Computed values

formula	symmetry	theory	result
Mn3Co3NiSn	No. 25	PBE	unit cell volume (Z = 1) 102.3 Å³; volume per atom 12.79 Å³
TaSiN2H	No. 156	r2SCAN+rVV10	unit cell volume 53.35 Å³; number of formula units Z 1
ordered Mo2Se0.5S0.5	No. 164	rev-vdW-DF2	cell volume 194.0 Å³; number of atoms in the cell 12; volume per atom 16.17 Å³
CaMgSe2	No. 166	r2SCAN	unit-cell volume (hexagonal axes) 278.6 Å³; number of formula units Z 3
Li2SiO3	Cmc21	vdW-DF2	unit cell volume 245.8 Å³; number of formula units Z 4; volume per atom 10.24 Å³
HfZrRh2As2	No. 160	PBEsol	volume of the unit cell (hexagonal axes) 328.8 Å³; number of formula units Z 3
SrB2PbS6	No. 2	PBEsol	unit cell volume (Z = 1) 234.4 Å³; volume per atom 23.44 Å³
Fe2PtNi	No. 47	r2SCAN	volume of the conventional unit cell 50.50 Å³; number of atoms in the cell 4